Q: What does r²SCAN+rVV10 give for Ca3BiTe (Cmce)?
A: The effective mass of holes in the b direction is 0.69 m_e, the effective mass of holes in the a direction is 0.89 m_e and the hole effective mass along c is 1.1 m_e.

Q: What does r2SCAN give for orthorhombic BIBO?
A: The hole effective mass along c is 0.96 m_e and the effective mass of holes in the b direction is 1.9 m_e.

Task: estimate the r²SCAN+rVV10 result for triclinic C20H18F8I2N4O2 (P-1).
Answer: effective hole mass 20° away from the [110] direction 6.3 m_e and effective hole mass 21° away from the [1−10] direction 9.3 m_e

Q: What does r2SCAN give for triclinic Sr22Nb10O47 (P1)?
A: The hole effective mass at 5° from the b axis is 4.1 m_e and the mh* (5° from a*) is 18 m_e.